First-principles data

monoclinic Ni2LiP3O10 [P2_1/m] | r²SCAN+U | bulk modulus 120 GPa